Simulation summary

Formula	Space group	Method	Result
PdIn31Sn16Se16	P2	r2SCAN+rVV10	maximum magnetic moment on an individual atom 0.21 μ_B; magnetization 0.00 T; absolute spin polarisation at the Fermi level 0.00 %; energy advantage of parallel spin alignment over the best alternative arrangement -18 meV per magnetic atom
CsAuI2Cl	I4/mmm	r2SCAN+rVV10	electron band mass 0.19 mₑ
MoRu8	I4/mmm	r²SCAN	bulk modulus B 325 GPa
AgInP2Se6	P-31c	HSE06 + SOC	Seebeck coefficient S of the undoped material at 900 K -643 uV/K